First-principles data

According to AM05, paramelaconite (Cu4O3) has a volume of the unit cell of 331.2 Å³, a number of formula units Z of 4 and a volume per atom of 11.83 Å³.
At the GFN1-xTB (tight binding) level, In5NP4 in Imm2, No. 44 shows a volume of the unit cell (20 atoms) of 491.2 Å³.
At the HSE06 level, AlWTa2 in Fm-3m, No. 225 shows a volume of the unit cell of 268.0 Å³ and a number of atoms in the cell of 16.
According to PBEsol, SnHfO4 in Pmma, No. 51 has a volume of the unit cell of 244.0 Å³, a number of atoms in the cell of 12 and a volume per atom of 20.34 Å³.
According to PBEsol, Y3CoAl3Sn2 in P-62m has a volume of the unit cell of 186.9 Å³ and a number of formula units Z of 1.
According to MS-B86bl, In3CuAg8 in P3m1, No. 156 has a volume of the unit cell of 223.9 Å³ and a number of formula units Z of 1.
At the MACE-MPA-0 (machine-learned potential) level, AgNa3O2 in R-3c, No. 167 shows a volume of the unit cell (hexagonal axes) of 588.1 Å³, a number of formula units Z of 6 and a volume per atom of 16.34 Å³.
At the MACE-MPA-0 (machine-learned potential) level, AlInCu2O4 in R-3m, No. 166 shows a volume of the unit cell (hexagonal axes) of 294.6 Å³ and a number of formula units Z of 3.
At the PBE level, PdCo3 in P-6m2, No. 187 shows a volume of the unit cell (Z = 1) of 48.65 Å³.
At the r²SCAN+D4 level, B1 zirconium carbide shows a volume of the unit cell of 104.1 Å³ and a number of formula units Z of 4.
According to HSE06, GeOF2 in C2/c has a volume of the unit cell of 176.0 Å³ and a number of atoms in the cell of 16.
At the SevenNet-l3i5 (machine-learned potential) level, La2Cs2SSe3 in P3m1, No. 156 shows a volume of the unit cell (8 atoms) of 287.7 Å³.